According to HSE06 with spin–orbit coupling, holes in S2Sb2Se (space group R-3m, No. 166) has a maximum PF/τ at 300 K of 29 ×10¹⁰ W/(m K² s), a maximum PF/τ at 600 K of 71 ×10¹⁰ W/(m K² s) and a maximum PF/τ at 900 K of 100 ×10¹⁰ W/(m K² s). At the DFT-r2SCAN level, Hf4Rh5Ir (space group C2/m) shows an unscreened plasma frequency of 3.13 eV, a √⟨v_F²⟩ of 4.13 ×10⁵ m/s, a figure of merit ρ_0λ of 22.5 ×10⁻¹⁶ Ω m², a minimum plasma energy ħω_p of 2.79 eV, a maximum plasma energy ħω_p of 3.53 eV and a ρλ along the most favorable axis of 19.0 ×10⁻¹⁶ Ω m². According to r2SCAN+rVV10, C10H13ClN2O4 (space group P21, No. 4) has a conduction-band density-of-states effective mass of 8.0 m₀, an effective density of states for electrons at T = 300 K of 5.6e+20 cm^-3, a splitting between the lowest and second-lowest conduction bands of 0.02 eV, an effective hole mass of 7.2 m₀, an effective hole mass for density of states calculations of 6.5 m₀ and a N_v at 300 K of 4.2e+20 cm^-3. According to DFT-r2SCAN, Mg2Ru2As (space group P4/mbm) has a Ru quadrupolar coupling constant C_Q (absolute value) of 19.7 MHz, a highest nuclear quadrupole resonance frequency of ruthenium of 5.74 MHz, an electric field gradient V_zz at As of 23.6 ×10²¹ V/m², a η of the EFG at As of 0.00, an As quadrupolar coupling constant C_Q (absolute value) of 178 MHz and a highest nuclear quadrupole resonance frequency of arsenic of 88.9 MHz. At the DFT-r2SCAN level, AuGaHfPd (space group F-43m, No. 216) shows an ε″ (interband, 0.5 eV) of 15, an ε″ (interband, 0.75 eV) of 19, an ε″ (interband, 1 eV) of 28, an ε″ (interband, 1.25 eV) of 26, an ε″ (interband, 1.5 eV) of 30 and an ε″ (interband, 2 eV) of 16. According to HSE06 with spin-orbit coupling where it matters, over all directions, AgInTe4Zn2 (space group I-4, No. 82) (carriers: electrons) has a CBM effective mass of 0.11 m₀. According to r2SCAN+rVV10 with HSE06 band edges, S vacancy in BaSrTiS4 (space group P21/m) (site 2e at 0.92 0.25 0.64, in the growth that favours it most) (remark: further charges may be stable) has an E_f(q = +2, E_F = E_VBM) of -1.99 eV, an E_f(q = +1, E_F = E_VBM) of 0.31 eV and an E_f(q = 0, E_F = E_VBM) of 3.41 eV. According to DFT-r2SCAN, Bi2Rh3Te2 (space group P21/c, No. 14) has an average Bader charge of Rh of -0.36 e, an average Bader charge of Bi of 0.46 e and an average Bader charge of Te of 0.08 e. At the DFT-HSE06 level, LaNiO3 (space group P4/mbm, No. 127) shows a calculated band gap in one spin channel of 3.62 eV. At the DFT-r2SCAN level, Ag3InSc4 (space group R-3m, No. 166) shows a G of 33 GPa and a Young's modulus (Y) of 87 GPa. According to DFT-r2SCAN, BaMgO8S2 (space group R-3, No. 148) has a formation enthalpy of -2.3 eV atom⁻¹. At the DFT-HSE06 level, Ge2In6O9Pt (space group Fm-3m, No. 225) shows a calculated band-gap energy of 2.5 eV.